First-principles data

When a (001) film of MnSi2 (about 15 Å thick, with Ge for the outermost Si) is calculated with HSEsol, the D(E) averaged from about 0.2 eV below to about 0.2 eV above EF is 0.333 states/eV per atom, the spin polarisation in the vicinity of the Fermi level is -70.03 % and the maximum site-projected spin moment is 2.786 μB. When an intermetallic ScZrNi2(110) slab (space group Fm-3m) (8.9 Å film) is calculated with GAM, the D(E) averaged from about 0.2 eV below to about 0.2 eV above EF is 1.012 states/eV per atom. When intermetallic PdAuSn6 (space group R-3) is calculated with HISS, the D(E) averaged from about 0.2 eV below to about 0.2 eV above EF is 0.297 states/eV per atom. We ran DFT (PBEsol) on Zr3Mo (space group Immm) and found that its D(E) averaged from about 0.2 eV below to about 0.2 eV above EF is 1.133 states/eV per atom and its average Fermi velocity is 3.614 10⁵ m/s. When IrRuSi2 (space group Pmn21) is calculated with optB88-vdW, the D(E) averaged from about 0.2 eV below to about 0.2 eV above EF is 0.319 states/eV per atom. When the (100) face of lanthanum tin oxide (LaSnO) (space group P4/nmm) (10.1 Å film) is calculated with HSEsol (remark: doubtful), the D(E) averaged from about 0.2 eV below to about 0.2 eV above EF is 0.187 states/eV per atom. We ran rVV10 on zirconium tantalum tin selenide (ZrTaSnSe6) (space group Cm) and found that its D(E) averaged from about 0.2 eV below to about 0.2 eV above EF is 0.293 states/eV per atom. We ran TASK on intermetallic LaY4In5 (space group P4/mmm) and found that its D(E) averaged from about 0.2 eV below to about 0.2 eV above EF is 0.435 states/eV per atom. We ran DFT (PBEsol) on AuAl (space group P213) (on the lattice of PtAl) and found that its D(E) averaged from about 0.2 eV below to about 0.2 eV above EF is 0.185 states/eV per atom. When L12 CrPt3 (space group Pm-3m) (-1.5% biaxial strain in the (001) plane) is calculated with r2SCAN+SOC, the D(E) averaged from about 0.2 eV below to about 0.2 eV above EF is 1.181 states/eV per atom, the maximum site-projected spin moment is 3.172 μB and the maximum absolute site-resolved orbital moment m_orb is 0.147 μB. As measured, unstrained CrPt3 (Pm-3m) has an ordered moment of 2.22 μB (for Cr, 300 K, ordered alloy). We ran DFT (r2SCAN) on titanium hafnium tantalum selenide (TiHfTaSe6) (space group P3m1) and found that its D(E) averaged from about 0.2 eV below to about 0.2 eV above EF is 0.345 states/eV per atom. When UNTe (space group P4/nmm) is calculated with HSE06+D3(BJ), the D(E) averaged from about 0.2 eV below to about 0.2 eV above EF is 0.125 states/eV per atom, the spin polarisation in the vicinity of the Fermi level is 87.10 % and the maximum site-projected spin moment is 1.191 μB. We ran rSCAN on tin germanide (SnGe5) (space group Imm2) (+4.5% biaxial strain in the (010) plane) and found that its D(E) averaged from about 0.2 eV below to about 0.2 eV above EF is 0.051 states/eV per atom. When a slab model of the (110) surface of intermetallic ScAu (about 14 Å thick, with Ti for the outermost Sc) is calculated with optB88-vdW, the D(E) averaged from about 0.2 eV below to about 0.2 eV above EF is 1.120 states/eV per atom, the spin polarisation in the vicinity of the Fermi level is 40.80 % and the maximum site-projected spin moment is 1.540 μB. We ran DFT (r2SCAN) on La2NiZn (space group Amm2) and found that its D(E) averaged from about 0.2 eV below to about 0.2 eV above EF is 0.893 states/eV per atom and its average Fermi velocity is 2.477 10⁵ m/s. When Cu2PS4 (space group I-42m) is calculated with DFT (PBEsol), the D(E) averaged from about 0.2 eV below to about 0.2 eV above EF is 0.858 states/eV per atom, the Voigt–Reuss–Hill shear modulus is 16.41 GPa, the isotropic Young's modulus in the Voigt–Reuss–Hill (VRH) scheme is 44.10 GPa, the elastic constant C11 is 55.95 GPa, the elastic constant C12 is 33.42 GPa and the elastic constant C13 is 49.43 GPa. We ran r2SCAN+rVV10 on an intermetallic Y3RhNi(010) slab (space group P21/m) (3.9 Å film) and found that its D(E) averaged from about 0.2 eV below to about 0.2 eV above EF is 0.669 states/eV per atom. When an intermetallic Nb8In(110) slab (space group I4/mmm) (6.9 Å film) is calculated with DFT (r2SCAN), the D(E) averaged from about 0.2 eV below to about 0.2 eV above EF is 1.376 states/eV per atom. We ran v2-sregTM on an intermetallic MgSn2(110) slab (space group C2/m) (12.3 Å film) and found that its D(E) averaged from about 0.2 eV below to about 0.2 eV above EF is 0.436 states/eV per atom. When intermetallic TaNi5 (space group P-62m) (-4.5% uniaxial strain along [0001]) is calculated with r2SCAN+SOC (remark: doubtful: the average over energy may be far from the value at the Fermi level itself, and can even change the other way), the D(E) averaged from about 0.2 eV below to about 0.2 eV above EF is 0.724 states/eV per atom. We ran TM on intermetallic ScAuGa (space group P-6m2) and found that its D(E) averaged from about 0.2 eV below to about 0.2 eV above EF is 0.612 states/eV per atom and its average Fermi velocity is 4.700 10⁵ m/s. We ran SOGGA on the (010) surface of Ti5TaN6 (space group C2/m) (13.5 Å film) and found that its D(E) averaged from about 0.2 eV below to about 0.2 eV above EF is 0.426 states/eV per atom. When intermetallic NbAlCo (space group P63/mmc) is calculated with HSE12 (remark: doubtful: a missing or small moment may come from starting with too little spin, or none), the D(E) averaged from about 0.2 eV below to about 0.2 eV above EF is 0.314 states/eV per atom. We ran vdW-DF2 on intermetallic Mn2CoPb (space group F-43m) and found that its D(E) averaged from about 0.2 eV below to about 0.2 eV above EF is 1.163 states/eV per atom, its average Fermi velocity is 2.200 10⁵ m/s, its spin polarisation in the vicinity of the Fermi level is -54.81 % and its maximum site-projected spin moment is 3.493 μB.